Task: estimate the rVV10 result for an ultrathin sheet of Hf3Ta2Se10 (C2/m) (layer count 1).
Answer: cleavage energy Ecl 0.4 J/m²